Im-3m Na(110) on Pm-3m Ti3AlC(110), fit 3 by r²SCAN+rVV10 -> work of separation (WoS) 1.36 J/m^2, shortest film–substrate distance 2.50 Å, Φ(Na) − Φ(Ti3AlC) -0.683 eV
tetragonal Y5Pd2Bi (I4/mcm, #140) by DFT (r2SCAN) -> reflectance at 450 nm 34 %, reflectance at 550 nm 43 %, reflectance at 633 nm 53 %, reflectance at 650 nm 54 %
TiN(100) [Fm-3m]/BaZnF4(010) [Cmc21] by r²SCAN+rVV10 -> shortest film–substrate distance 2.22 Å, interface dipole barrier 0.529 eV
tetragonal LiCuAl2Te4 (I-42m, #121) by optB86b-vdW -> Wulff-averaged surface energy 0.52 J/m^2, equilibrium morphology flatness 1.2, elongation ratio of the Wulff shape 1, Wulff shape sphericity Ψ 0.94, formation energy of a 5 nm nanoparticle -0.372 eV atom⁻¹
trigonal GeAsTe3 (P-31m, #162) by r²SCAN with spin–orbit coupling (remark: The undoped crystal's own electrons and holes change the coefficient by 10 μV/K or more up to 10¹⁹ per cm³ at 600 K and up to 10²⁰ at 900 K, and the second set's often at heavier doping and lower temperature too. Those values, of which some even have their sign reversed, hang on the gap, and on giving electrons and holes the same relaxation time. r2SCAN usually makes a gap too narrow. HSE06 gives these bands a gap of 0.53 eV) -> a-axis electrical conductivity per relaxation time σ/τ of the undoped material at 300 K 0.0041 ×10¹⁸ per Ω m s, a-axis electrical conductivity per relaxation time σ/τ of the undoped material at 600 K 0.27 ×10¹⁸ per Ω m s, a-axis electrical conductivity per relaxation time σ/τ of the undoped material at 900 K 1.4 ×10¹⁸ per Ω m s, intrinsic σ/τ along c at 300 K 0.0016 ×10¹⁸ per Ω m s, intrinsic σ/τ along c at 600 K 0.15 ×10¹⁸ per Ω m s, intrinsic σ/τ along c at 900 K 0.91 ×10¹⁸ per Ω m s
monoclinic PbCdSn2Se4 (C2/m, #12) by DFT (r2SCAN) -> electron band mass 0.18 m0
BaRhCu (P-6m2) by DFT (r2SCAN) -> C_abs/V of a small sphere in water (400–700 nm) 15 μm²/μm³, C_abs/V of a small sphere in water (700–1350 nm) 5.4 μm²/μm³
V2O5(001) [P21/m]/GeSb2Te4(0001) [R-3m] by r²SCAN+rVV10 -> work of separation (WoS) 0.36 J/m^2, shortest film–substrate distance 2.91 Å, interface dipole barrier 2.50 eV